CsC2O2 (C2/m), (100) facet, top layer Cs, then 2 O; r2SCAN; displacement of surface cesium atoms away from the middle of the slab -0.14 Å
cubic HfB12 (110)/monoclinic TaON (100), fit 2; r2SCAN+rVV10; shortest film–substrate distance 1.41 Å; dipole-induced potential shift at the interface 0.0680 eV
CaAl2Te4 (calcium aluminum telluride) (P4/nbm), Te_Al center, site 2d at 0.75 0.25 0.5; HSE06 (remark: further charges may be stable); (+/0) defect level above the top of the valence band 0.97 eV; (+/0) defect level below the bottom of the conduction band 1.01 eV; (0/-) defect level above the top of the valence band 1.28 eV; (0/-) defect level below the bottom of the conduction band 0.70 eV; (-/3-) defect level above the top of the valence band 1.95 eV; (-/3-) defect level below the bottom of the conduction band 0.02 eV
intermetallic YScAl2 (P4/mmm); r2SCAN (remark: metallic, and in good metals electrons carry most of the heat); B/G ratio 1.77; longitudinal wave velocity 5.89 km/s; transverse speed of sound 3.34 km/s; Debye velocity 3.71 km/s; θ_D 399 K; minimum lattice thermal conductivity 0.91 W m-1 K-1
intermetallic Ba6Mg23 (Fm-3m); r2SCAN, quasi-harmonic to first order; mean linear thermal expansion coefficient at room temperature from r2SCAN 20.9 ×10⁻⁶ K⁻¹; r2SCAN Grüneisen parameter γ at room temperature 1.20; constant-volume thermal pressure coefficient at room temperature from the r2SCAN functional 1.58 MPa/K
RbAgRe2O8 (rubidium silver rhenium oxide) (C2/m); r2SCAN; volume per atom 17.1 A^3/atom
TlPr4Te3 (thallium praseodymium telluride) (I4/mmm); r2SCAN+rVV10; density ρ 7.32 g/cm3; signed distance to the hull of all other phases (positive above) -12 meV atom⁻¹; DOS at E_F 0.32 per eV per atom
BaAl2Sb2O7 (R32), valence-band holes; r2SCAN with spin–orbit coupling; thermopower S with 1e+18 carriers/cm³ at 600 K 728 uV/K; thermopower S with 1e+19 carriers/cm³ at 600 K 530 uV/K; thermopower S with 1e+20 carriers/cm³ at 600 K 335 uV/K; thermopower S with 1e+21 carriers/cm³ at 600 K 163 uV/K
PbPdO2 (lead palladium oxide) (Imma), valence-band holes; HSE06 with spin–orbit coupling; thermopower S with 1e+18 carriers/cm³ at 900 K 487 uV/K; thermopower S with 1e+19 carriers/cm³ at 900 K 328 uV/K; thermopower S with 1e+20 carriers/cm³ at 900 K 152 uV/K
Fe6O5F7 (C2); r2SCAN+U shifted to the HSE06 gap; computed absorption onset relative to the band gap 0.04 eV; lowest photon energy with direct absorption coefficient α_dir ≥ 10 μm⁻¹ 3.17 eV; direct optical absorption coefficient α at λ = 589 nm 0.00 per μm; η_max of an ideal 0.5 μm thick solar cell (direct transitions only) 13.7 %
C16H15BrN2OS2 (P-1); r2SCAN+rVV10 shifted to the HSE06 gap; lowest photon energy with direct absorption coefficient α_dir ≥ 1 μm⁻¹ 2.99 eV; computed absorption onset relative to the band gap 0.13 eV; lowest photon energy with direct absorption coefficient α_dir ≥ 10 μm⁻¹ 3.15 eV; direct optical absorption coefficient α at λ = 589 nm 0.00 per μm; η_max of an ideal 0.5 μm thick solar cell (direct transitions only) 4.5 %
CuMn4O8 (copper manganese oxide) (C2/m); r2SCAN+U; computed band gap 0.69 eV
K3LiIrO4 (potassium lithium iridium oxide) (C2/c); r2SCAN; mean Ir spin magnetic moment including the spin polarization it induces 3 μB
Nb2Pd3Cu (P4/mmm); r2SCAN; unscreened plasma frequency 5.20 eV; rms electron group velocity at E_F 4.67 ×10⁵ m/s; bulk resistivity × electron mean free path 9.45 ×10⁻¹⁶ Ω m²; plasma frequency along the direction where it is lowest 4.81 eV; largest principal plasma frequency 5.38 eV; ρλ product along the best axis 8.75 ×10⁻¹⁶ Ω m²
Sn2Ge2Te3Se5 (P1); HISS; computed band gap 1.35 eV
Rb6CuSi2O8 (P-1); r2SCAN; E above hull 0.0 meV atom⁻¹; E_coh per atom 4.53 eV per atom; density ρ 3.91 g/cm3